Calculated properties

According to r2SCAN+rVV10, Ra2YSbO6 in Fm-3m has a magnetic moment of 0.00 μB/formula unit.